Computed values

Task: estimate the r2SCAN+rVV10 result for Hg3CrO6 in R3m.
Answer: formation energy -1.0 eV/atom

Task: estimate the r²SCAN result for Zr2V2C3 in C2/m.
Answer: formation energy -0.7 eV/atom